Simulation summary

interfacial Ti_Ni in NiSi(100)/Si(111), 1.3×10¹⁴ per cm² by DFT-r2SCAN (remark: another sort of site lies lower; the contact is strongly strained; an idealized interface; this method failed its lab check) -> ΔE (interstitial in Si bulk minus main interface site) 1.89 eV, interfacial interstitial energy relative to the main interface site -0.20 eV, interface Si-site substitution energy relative to the main interface site -0.21 eV, E(Ni site, 1st atomic layer of NiSi) − E(main interface site) 0.03 eV, energy of the Ni-site substitutional defect in the fourth atomic layer on the NiSi side, relative to the primary interface site 0.00 eV, E$_{rel}$ (Ni site, NiSi interior, main interface site = 0) 0.61 eV
Tl replacing Ge or Si at the interface between Ge and the Si(001) substrate, 1.69×10¹⁴ per cm² by DFT-HSE06 -> E(Si site, interior of Si) − E(main interface site) 0.52 eV, site energy when replacing a host atom in the second germanium atomic layer, with the main interface site taken as zero 0.00 eV, E(Ge site, interior of Ge) − E(main interface site) -0.07 eV
Al(001)/Ge(001) interface with Ga on the Ge site, 1.55×10¹⁴ per cm² by DFT-HSE06 (remark: an idealized interface; the same calculation in r2SCAN failed its lab check) -> E(Ge site, interior of Ge) − E(main interface site) 0.65 eV, relative energy (Ge site in the 3rd Ge atomic layer vs. main interface site) 0.26 eV, site energy when replacing a host atom in the second germanium atomic layer, with the main interface site taken as zero 0.00 eV, E(Ge site, 1st atomic layer of Ge) − E(main interface site) 0.06 eV
Al substituting for Si at the TiSi(010)/Si(110) interface, 1.59×10¹⁴ per cm² by DFT-r2SCAN (remark: the contact is strongly strained; an idealized interface; this method failed its lab check) -> E(Si site, interior of Si) − E(main interface site) 1.38 eV, ΔE vs. main interface site (Si site, atomic layer 5 of Si) 1.24 eV, relative energy (Si site in the 3rd Si atomic layer vs. main interface site) 1.00 eV, E(Si site, 1st atomic layer of Si) − E(main interface site) 0.00 eV, E(Si site, 1st atomic layer of TiSi) − E(main interface site) 0.22 eV, E$_{rel}$ (Si site, TiSi interior, main interface site = 0) 1.34 eV